r2SCAN+rVV10 gives Ga2 O7 Si2 (P2_1/c) a volume of the unit cell (Z = 2) of 238.3 Å³. LDA predicts that cadmoselite (CdSe) has a volume of the unit cell of 109.4 Å³, a number of formula units Z of 2 and a volume per atom of 27.34 Å³. LDA gives TaSn2Se6 (P-3m1) a volume of the unit cell (9 atoms) of 209.2 Å³ and a volume per atom of 23.25 Å³. GGA-PBEsol gives Co2Rh3Al3 (P4/mmm) a volume of the unit cell of 100.5 Å³ and a number of atoms in the cell of 8. r²SCAN gives Au2 Na1 P2 Rb3 (Pm) a volume of the unit cell of 236.6 Å³ and a number of formula units Z of 1. r²SCAN gives Sn1 Zn12 (I4/mmm) a volume of the unit cell of 406.1 Å³ and a number of atoms in the cell of 26. AM05 predicts that Ba2 O6 Sn1 Ti1 (P4/mmm) has a volume of the unit cell (Z = 1) of 134.7 Å³. r2SCAN+rVV10 predicts that As2 Ga1 Ge1 Li1 Si4 (R3m) has a volume of the unit cell (hexagonal axes) of 571.0 Å³ and a number of formula units Z of 3.